Formula & Space group & System & Method & Remark & Result \\
\hline
PdBaF$_6$ & R$\bar{3}$m & - & r2SCAN & - & pressure coefficient of the band gap dE_g/dP -0.1 meV/GPa; calculated volume deformation potential of the band gap a$_V$ 0.01 eV; calculated change in the smallest direct energy gap per unit volumetric strain -0.38 eV; K 56.7 GPa \\
FeRh5Ni2 & I4/mmm & - & r2SCAN & - & average DOS within approximately ±0.2 eV of the Fermi level 1.021 states/eV per atom; near-E$_F$ spin polarization -17.39 %; highest spin moment of any atom 3.316 μ_B \\
CsScSeTe & R3m & - & r2SCAN & without LO-TO splitting & top zone-centre optical mode 255 cm^-1 \\
amorphous Nb$_{28.57}$O$_{71.43}$ & - & electrons trapped by the film itself & HSE06 & this method failed its lab check; a learned potential made the glass & σ of ε(0/-1) − E$_{VBM}$ over sites 0.12 eV; σ of ε(-1/-2) − E$_{VBM}$ over sites 0.33 eV; σ of ε(0/-2) − E$_{VBM}$ over sites 0.17 eV \\
orthorhombic Sb$_2$S$_3$(101)/monoclinic Cu$_2$GeS$_3$(010) & - & - & r2SCAN+rVV10 & - & ideal work of separation 0.32 J/m^2; shortest interatomic distance across the interface 2.32 Å; interface dipole barrier -0.60 eV \\
C4H4AgN3O2 & Pca21 & - & r2SCAN+rVV10 & - & average Ag Bader charge 0.66 e; average C Bader charge 1.06 e; average O Bader charge -1.27 e; average N Bader charge -0.98 e; average H Bader charge 0.15 e \\
CdSbAs & P3m1 & - & PBEsol & without LO-TO splitting & top zone-centre optical mode 167 cm^-1 \\
C$_{12}$H$_8$N$_4$NiO$_2$ & P2$_1$/c & - & r2SCAN+rVV10 & - & elastic constant C$_{11}$ 82.5 GPa; elastic constant C$_{12}$ 26.2 GPa; elastic constant C$_{13}$ 34.0 GPa; elastic constant C$_{22}$ 46.8 GPa; elastic constant C$_{23}$ 40.4 GPa; elastic constant C$_{33}$ 53.7 GPa \\
Cs3(B12H12)Br & R-3m & electrons & HSE06 with spin–orbit coupling & - & maximum PF/τ at room temperature with a Seebeck coefficient of at least 100 μV/K in magnitude 2.6 ×10¹⁰ W/(m K² s); maximum PF/τ at 600 K with a Seebeck coefficient of at least 100 μV/K in magnitude 7.8 ×10¹⁰ W/(m K² s); maximum PF/τ at 900 K with a Seebeck coefficient of at least 100 μV/K in magnitude 26 ×10¹⁰ W/(m K² s) \\
Hg$_2$MgSe$_2$S & Cmc2$_1$ & - & r2SCAN+rVV10 & - & K$_0$ 55 GPa \\
1L-PtSe$_2$/1L-MoTeSe & - & - & r2SCAN+rVV10 & - & binding energy E$_b$ 16.2 meV/Å^2; vertical distance between the layers 3.45 Å; interfacial dipole step ΔV 0.0155 eV \\
AlB$_2$P$_2$As & Cmc2$_1$ & V$_\text{P}^{0}$ (next to 2 B), 72-atom host supercell & r2SCAN & - & net spin magnetisation per cell 1 μ_B; highest spin moment of any atom 0.318 μ_B \\
MgIrCoAl & F-43m & (110) surface, 4.2 Å film & HSE06 & doubtful: it includes the strain energy of another functional's geometry & surface energy per unit area 1.19 J/m^2 \\
amorphous Fe60B20Ni20 & - & - & r2SCAN & a learned potential made the glass & phonon heat capacity C$_v$(100 K) in the harmonic approximation 0.236 kJ/(kg K); phonon heat capacity C$_v$(150 K) in the harmonic approximation 0.334 kJ/(kg K); phonon heat capacity C$_v$(200 K) in the harmonic approximation 0.393 kJ/(kg K); phonon heat capacity C$_v$(250 K) in the harmonic approximation 0.429 kJ/(kg K); phonon heat capacity C$_v$(300 K) in the harmonic approximation 0.453 kJ/(kg K); phonon heat capacity C$_v$(400 K) in the harmonic approximation 0.481 kJ/(kg K) \\
NiCaCs$_2$Cl$_6$ & R$\bar{3}$m & - & r2SCAN+U+rVV10 & - & average Cs Bader charge 0.88 e; average Ca Bader charge 1.57 e; average Ni Bader charge 1.19 e; average Cl Bader charge -0.75 e \\
ScAgCaF$_6$ & P4$_2$nm & electrons in the conduction band & r2SCAN with spin–orbit coupling & - & thermoelectric power (TEP) at 600 K with doping of 1e+18 per cubic centimetre -534 μV/K; thermoelectric power (TEP) at 600 K with doping of 1e+19 per cubic centimetre -337 μV/K; thermoelectric power (TEP) at 600 K with doping of 1e+20 per cubic centimetre -156 μV/K; thermoelectric power (TEP) at 600 K with doping of 1e+21 per cubic centimetre -37 μV/K \\